DFT results

Task: estimate the PBEsol result for Cd2 Hg1 Se1 Te2 in Imm2 (remark: doubtful: it relaxed to a cell whose proportions differ from the given one's by over 8%).
Answer: unit cell volume (Z = 2) 387.0 Å³ and volume per atom 32.25 Å³

Task: estimate the r2SCAN result for Li2 O6 Te1 Zr1 in R3.
Answer: unit cell volume (hexagonal axes) 321.3 Å³, number of atoms in the cell 30 and volume per atom 10.71 Å³

Q: What does HSE06 give for O9 Sr4 Ta2 in P321?
A: The volume of the conventional unit cell (15 atoms) is 225.0 Å³.

Task: estimate the r2SCAN result for MoCu3Te4 in P-43m.
Answer: unit cell volume 205.1 Å³ and number of atoms in the cell 8

Q: What does SevenNet-0 (machine-learned potential) give for GeSi7 in R3?
A: The unit cell volume (hexagonal axes, 24 atoms) is 458.7 Å³ and the volume per atom is 19.11 Å³.

Q: What does r2SCAN give for caesium superoxide (CsO₂) in C2/m?
A: The unit cell volume is 141.1 Å³, the number of formula units Z is 2 and the volume per atom is 23.52 Å³.

Task: estimate the r2SCAN result for Al1 Cd1 Sb1 Se1 in R3m.
Answer: cell volume V (hexagonal axes) 347.5 Å³ and number of formula units Z 3

Q: What does PBEsol+U give for FrAgO2 in Cmcm?
A: The unit-cell volume (16 atoms) is 395.2 Å³ and the volume per atom is 24.70 Å³.